Calculated properties

Task: estimate the r2SCAN result for the Co(Sn) alloy at 400 K.
Answer: ΔG_seg (bulk → GB) -0.785 eV, GB segregation energy at the energetically preferred site -1.086 eV and solute misfit volume 8.879 Å^3